Q: What does r2SCAN+rVV10 give for Ho6CoBi2 (space group P-62m)?
A: The total density of states (TDOS) at E_F is 0.54 per eV per atom, the band value of the electronic specific heat coefficient is 11.52 mJ/(mol K²), the mass per unit volume is 10.13 g/cc, the net moment of the non-4f electrons is 3.19 μB per formula unit and the formation energy with SOC is -0.546 eV/atom.

Task: estimate the r2SCAN result for melt-quenched amorphous zirconium-aluminum-silicon (51 at.% Zr, 28 at.% Al and 21 at.% Si) (remark: a learned potential made the glass).
Answer: total density of states (TDOS) at E_F 0.59 per eV per atom and Sommerfeld parameter γ without mass enhancement 1.7 ×10⁻⁴ k_B/K per atom

Q: What does r2SCAN give for melt-quenched amorphous Ca7Zr3 (remark: a learned potential made the glass; the alloy has partly unmixed)?
A: The total density of states (TDOS) at E_F is 1.2 per eV per atom and the Sommerfeld parameter γ without mass enhancement is 3.4 ×10⁻⁴ k_B/K per atom.

Q: What does r2SCAN give for melt-quenched amorphous tungsten-nickel (67 at.% W and 33 at.% Ni) (remark: a learned potential made the glass; some cells are partly ordered)?
A: The total density of states (TDOS) at E_F is 0.77 per eV per atom and the Sommerfeld parameter γ without mass enhancement is 2.2 ×10⁻⁴ k_B/K per atom.

Task: estimate the r2SCAN result for amorphous Al75Y13.3Ni11.7 (remark: a learned potential made the glass).
Answer: total density of states (TDOS) at E_F 0.38 per eV per atom and Sommerfeld parameter γ without mass enhancement 1.08 ×10⁻⁴ k_B/K per atom

Q: What does r2SCAN give for melt-quenched amorphous Zr3Mo (remark: a learned potential made the glass)?
A: The total density of states (TDOS) at E_F is 1.1 per eV per atom and the Sommerfeld parameter γ without mass enhancement is 3.0 ×10⁻⁴ k_B/K per atom.

Task: estimate the r2SCAN result for amorphous Zr50Si31Al19 (remark: a learned potential made the glass).
Answer: total density of states (TDOS) at E_F 0.53 per eV per atom and Sommerfeld parameter γ without mass enhancement 1.6 ×10⁻⁴ k_B/K per atom

Task: estimate the r2SCAN result for melt-quenched amorphous tantalum-molybdenum-nickel (52 at.% Ta, 38 at.% Mo and 10 at.% Ni) (remark: a learned potential made the glass; some cells are partly ordered).
Answer: total density of states (TDOS) at E_F 0.84 per eV per atom and Sommerfeld parameter γ without mass enhancement 2.4 ×10⁻⁴ k_B/K per atom

Task: estimate the r2SCAN result for amorphous Zr54Ni21Cu17Si8 (remark: a learned potential made the glass).
Answer: total density of states (TDOS) at E_F 0.82 per eV per atom and Sommerfeld parameter γ without mass enhancement 2.3 ×10⁻⁴ k_B/K per atom